According to r2SCAN meta-GGA, PdZn5 (space group P-62m, #189) has a volume of the unit cell (Z = 1) of 83.52 Å³ and a volume per atom of 13.92 Å³. According to GFN1-xTB (tight binding), SnBi2Te4 (space group I-4m2, #119) has a volume of the unit cell (14 atoms) of 424.3 Å³. According to PET-OMAD-S (machine-learned potential), TaNbC2 (space group R-3m, #166) has a unit cell volume (hexagonal axes) of 131.9 Å³, a number of formula units Z of 3 and a volume per atom of 10.99 Å³. At the r2SCAN meta-GGA level, Cs8Hg7CrH8F48 (space group Cm, #8) shows a unit-cell volume (Z = 2) of 2349 Å³. According to SevenNet-l3i5+D3(BJ) (machine-learned potential), BaPb2Nb2O8 (space group R3m, #160) has a volume of the unit cell (hexagonal axes, 39 atoms) of 670.9 Å³. At the optB86b-vdW level, iridarsenite (IrAs2) (space group P21/c) shows a unit cell volume of 213.1 Å³ and a number of formula units Z of 4. At the optB88-vdW level, SbSe2 (space group C2/c) shows a volume of the unit cell (24 atoms) of 694.1 Å³. At the MS-PBEl level, Au2CuAgIn4Te8 (space group Amm2, #38) shows a cell volume V of 1044 Å³, a number of formula units Z of 2 and a volume per atom of 32.61 Å³.